formula, symmetry, method, remark, result
InZn5Ni6, "Immm, no. 71", r2SCAN, -, energy above hull 38 meV/atom; cohesive energy 3.35 eV/atom; states at Fermi level 0.30 per eV per atom; unenhanced Sommerfeld coefficient 8.5 mJ/(mol K²); density 9.02 g/cm³
AgIn-based alloy with site fractions of 5/10 Cu on the Ag sublattice and 2/10 Bi on the In sublattice, -, r2SCAN, it fails the test of stability, volume change on forming from the elements -4.67 %; heat of formation 0.0501 eV/atom; energy above competing phases 0.092 eV/atom
Yb2Cs2SbP, "P4mm, no. 99", r²SCAN+rVV10, -, energy above hull 93 meV/atom; cohesive energy 3.03 eV/atom; states at Fermi level 0.17 per eV per atom; unenhanced Sommerfeld coefficient 2.46 mJ/(mol K²); density 5.67 g/cm³; formation energy with spin-orbit coupling -0.943 eV/atom
Hf2O, "P-3m1, no. 164", PET-OMAD-S (machine-learned potential), -, entropy at 298.15 K 94.05 J/(mol K)
ordered Hf1.5Zr0.5Ge, "Fmm2, no. 42", r2SCAN, -, energy above hull 3 meV/atom; cohesive energy 6.16 eV/atom; states at Fermi level 0.42 per eV per atom; unenhanced Sommerfeld coefficient 2.94 mJ/(mol K²); density 11.01 g/cm³; formation energy with spin-orbit coupling -0.738 eV/atom
ZrNiAs, P63/mmc, r2SCAN, -, energy above hull 0.0 meV/atom; cohesive energy 5.39 eV/atom; states at Fermi level 0.09 per eV per atom; unenhanced Sommerfeld coefficient 0.66 mJ/(mol K²); density 7.83 g/cm³
Sc4Y2Si6O21, "C2/m, no. 12", first-order quasi-harmonic phonons in HSE06 (with r²SCAN's k-mesh correction), -, mean linear thermal expansion at 300 K by HSE06 2.8 10⁻⁶/K; mean linear thermal expansion from 300 to 1000 K by HSE06 4.1 10⁻⁶/K; mean Grüneisen parameter at 300 K by HSE06 0.58; thermal pressure coefficient at 300 K by HSE06 1.33 MPa/K; Reuss bulk modulus at 300 K by HSE06 159.2 GPa; heat capacity at constant pressure at 300 K by HSE06 554 J/(mol K)
SnSmF7, "P2_1/c, no. 14", r2SCAN, -, isochoric heat capacity (50 K) 43.2 J/(mol K); isochoric heat capacity (100 K) 101.7 J/(mol K); isochoric heat capacity (200 K) 162.9 J/(mol K); isochoric heat capacity (298 K) 189.0 J/(mol K); isochoric heat capacity (600 K) 214.2 J/(mol K); isochoric heat capacity (1000 K) 220.5 J/(mol K)